Simulation summary

At the r²SCAN+U level, Mo<sub>2</sub>O<sub>5</sub> in P-1, no. 2 shows a density of 4.18 g/cm³.
According to r²SCAN+rVV10, GeTeS in Cc, no. 9 has a density of 4.40 g/cm³, an energy above competing phases of 39 meV/atom and a cohesive energy of 3.40 eV/atom. In the lab, GeTeS (α) shows a density of 5.1 g/cm³.
According to r²SCAN+rVV10, AlRu<sub>3</sub>Sb<sub>4</sub> in P2/m, no. 10 has a density of 8.74 g/cm³, an energy above competing phases of 94 meV/atom, a cohesive energy of 4.68 eV/atom and a states at Fermi level of 0.21 per eV per atom.
According to HSE06+D3, C<sub>5</sub>H<sub>8</sub>S<sub>3</sub> in C2/c, no. 15 has a density of 1.399 g/cm³, a mean distance to the nearest neighbour of 1.238 Å, a lattice constant a of 11.64 Å, a lattice constant b of 7.733 Å, a lattice constant c of 9.208 Å and a β of the conventional cell of 109.8 °.
At the r²SCAN+rVV10 level, amorphous Ge28Si23Se49 (remark: a learned potential made the glass) shows a density of 3.96 g/cm³.
According to r²SCAN+rVV10, BeMgTe<sub>2</sub> in I-42d, no. 122 has a density of 4.37 g/cm³, an energy above competing phases of 38 meV/atom and a cohesive energy of 3.38 eV/atom.
According to r2SCAN, Co<sub>7</sub>Si<sub>18</sub> in R-3m, no. 166 has a density of 4.51 g/cm³, an energy above competing phases of 37 meV/atom, a cohesive energy of 4.98 eV/atom and a states at Fermi level of 0.25 per eV per atom.
At the r2SCAN level, Cr<sub>2</sub>AlTe<sub>4</sub> in Fd-3m, no. 227 shows a density of 5.56 g/cm³, an energy above competing phases of 33 meV/atom, a cohesive energy of 3.26 eV/atom and a states at Fermi level of 0.34 per eV per atom.
At the r2SCAN level, Sn<sub>4</sub>Au<sub>3</sub>CuBa<sub>2</sub> in P-4m2, no. 115 shows a density of 9.07 g/cm³.
According to r2SCAN, Zr<sub>3</sub>B<sub>2</sub>N<sub>2</sub> in R3m, no. 160 has a density of 6.70 g/cm³, a cohesive energy of 7.05 eV/atom and a states at Fermi level of 0.194 per eV per atom.
According to r2SCAN, HfMgO<sub>3</sub> in R-3, no. 148 has a density of 7.27 g/cm³, an energy above competing phases of 56 meV/atom and a cohesive energy of 6.73 eV/atom.
According to revTPSS, Pt4ZnAl4Si3 in R3m has a density of 8.74 g/cm³ and a states at Fermi level of 0.37 per eV per atom.